DFT results

| Compound | Symmetry | System | Method | Remark | Result |
|---|---|---|---|---|---|
| CsNa3Li12Ge4O16 | I4/m | - | r²SCAN | - | ⟨q_Bader⟩(Cs) 0.83 e; ⟨q_Bader⟩(Na) 0.88 e; ⟨q_Bader⟩(Li) 0.89 e; ⟨q_Bader⟩(Ge) 2.36 e; ⟨q_Bader⟩(O) -1.48 e |
| tetragonal CaAg2As2 | I4/mmm | - | r²SCAN | - | average volume per atom 21.1 Å^3/atom |
| C17H14N2O | P-1 | - | r2SCAN+rVV10 | - | oxygen electric field gradient (Vzz) 17.2 ×10²¹ V/m²; (Vxx − Vyy)/Vzz at the O site 0.70; absolute value of eQV_zz/h at the oxygen nucleus 10.7 MHz; highest zero-field quadrupole resonance frequency of the O nuclei 2.96 MHz |
| CaCd2P2 | P-3m1 | electrons | HSE06 + SOC | - | Seebeck coefficient α for a doping density of 1e+18/cm³ at room temperature -252 μV K⁻¹; Seebeck coefficient α for a doping density of 1e+19/cm³ at room temperature -87 μV K⁻¹; Seebeck coefficient α for a doping density of 1e+20/cm³ at room temperature -84 μV K⁻¹ |
| monoclinic GdNi3O6 | P21/c | - | r2SCAN+U | - | magnetic moment 1.00 Bohr magnetons per atom |
| CsLi2UBr6 | C2/c | - | r2SCAN+U | - | magnetic moment 0.30 Bohr magnetons per atom |
| orthorhombic PtRuO4 | Cmmm | - | r²SCAN | - | imaginary dielectric function ε2 (interband only) at 0.5 eV 3.4; imaginary dielectric function ε2 (interband only) at 0.75 eV 2.5; imaginary dielectric function ε2 (interband only) at 1 eV 9.6; imaginary dielectric function ε2 (interband only) at 1.25 eV 10; imaginary dielectric function ε2 (interband only) at 1.5 eV 11; imaginary dielectric function ε2 (interband only) at 2 eV 8.5 |
| monoclinic TlGaAl3O8 | Cm | - | mBEEF | doubtful: the average over energy may be far from the value at the Fermi level itself, and can even change the other way | electronic density of states near the Fermi level (within about 0.4 eV) 0.436 states/eV per atom |
| Ta14WIr | Cmmm | - | r²SCAN | - | Drude plasma frequency 5.48 eV; root mean square (RMS) electron velocity on the Fermi surface 4.77 ×10⁵ m/s; product of resistivity and mean free path 8.32 ×10⁻¹⁶ Ω m²; minimum unscreened plasma frequency 4.28 eV; maximum plasma energy ħω_p 6.72 eV; ρλ product along the best axis 5.60 ×10⁻¹⁶ Ω m² |
| cubic BaZr3O4F6 | Fm-3m | - | r²SCAN | - | single-axis rms displacement u_rms (Ba, 298 K) 0.079 Å; single-axis rms displacement u_rms (Zr, 298 K) 0.056 Å; single-axis rms displacement u_rms (O, 298 K) 0.069 Å; single-axis rms displacement u_rms (F, 298 K) 0.091 Å |
| triclinic Rb2NaNpF6 | P-1 | - | r²SCAN | - | conduction-band effective mass 0.52 mₑ |
| cubic ScZrAl4 | F-43m | - | MACE-MPA-0 (machine-learned potential) | - | average volume per atom 18.0 Å^3/atom |
| rhombohedral K2Mg2Cd15 | R-3m | - | r²SCAN | - | E_form -0.07 eV/atom |
| monoclinic Sc2AlNbO7 | Cm | Nb_Sc⁰, supercell size: 33 atoms, reference: pure elements | r²SCAN | - | formation enthalpy 4.48 eV |
| orthorhombic SrNi2Si2 | Cmcm | - | r²SCAN | - | E_form -0.59 eV/atom |
| orthorhombic HoMnB4 | Pbam | - | r²SCAN | 4f moments left out | slope of ln(magnetic moment) vs. ln(volume) 2.85; bulk modulus B 193 GPa |
| amorphous zirconium-aluminum-oxygen (18.2 at.% Zr, 18.2 at.% Al and 63.6 at.% O) | - | Hf_Zr | HSE06 | this method missed its lab check; a learned potential made the glass; only 2 of 6 sites gave a value | SD of vertical charge transition level from E_VBM across defect sites (q: -1 → 0) 0.26 eV |
| CdAl4As4S | R3m | - | r²SCAN | - | mean linear thermal expansion coefficient at room temperature within the full quasi-harmonic approximation (r2SCAN) 4.7 10⁻⁶/K; fraction of the positive contribution to thermal expansion canceled by modes with negative Grüneisen parameters at room temperature (r2SCAN) 23 % |
| tetragonal CdIn2GeN4 | I-42m | - | r²SCAN | - | E_form -0.09 eV/atom |
| Ga2GeSe | Pna21 | - | HSE06 | - | calculated lowest direct bandgap 1.06 eV; mass density 5.03 g/cm³; energy relative to the most stable decomposition products 10 meV atom⁻¹ |
| rhombohedral Zr2VMo3 (0001) surface | R-3m | Zr termination above V | r²SCAN | - | WF 3.37 eV |
| orthorhombic rubidium strontium phosphate (RbSrPO4) | Pnma | - | HSE06 | - | high-frequency dielectric constant ε∞ 2.69; optical refractive index 1.64; optical birefringence 0.003; reflectivity below the band gap 0.059; electronic polarizability αe 8.84 Å³ per formula unit |
| Cd3MgSe2Te2 | P3m1 | - | r²SCAN | - | E_form -0.77 eV/atom |
| NaS2 | I-42d | As on S's site, site 16e at 0.12 0.65 0.65, in the growth that favours it most | r2SCAN with HSE06 band edges | - | formation energy for EF in the middle of the band gap 1.54 eV |